Calculated properties

SevenNet-0 (machine-learned potential) predicts that ordered KIn0.5Ga0.5Cl3 (Fm-3m, #225) has a volume of the unit cell of 1236 Å³ and a number of atoms in the cell of 40.